1. Ge3Ni4Pt (Pm, No. 6): PBE unit cell volume 108.1 Å³, number of atoms in the cell 8
2. YPt2In (P63/mmc): r2SCAN volume of the conventional unit cell (8 atoms) 161.4 Å³
3. AlBNP (Pmm2): PBE+D3(BJ) volume of the conventional unit cell 96.51 Å³, number of formula units Z 2
4. H2N6Th5 (R-3m, No. 166): r2SCAN+rVV10 unit-cell volume (hexagonal axes) 622.4 Å³, number of formula units Z 3, volume per atom 15.96 Å³
5. Nb4O5I10 (C2): HSE06+D3 unit cell volume 1097 Å³, number of formula units Z 2
6. BeSnPSb (Cc): PET-OMAD-S (machine-learned potential) volume of the conventional unit cell 368.8 Å³, number of formula units Z 4
7. cubic perovskite F3KZn: PBEsol cell volume 66.13 Å³, number of formula units Z 1, volume per atom 13.23 Å³
8. Ba2BiO6Ta (P4/mmm, No. 123): r2SCAN cell volume V 158.9 Å³, number of atoms in the cell 10, volume per atom 15.89 Å³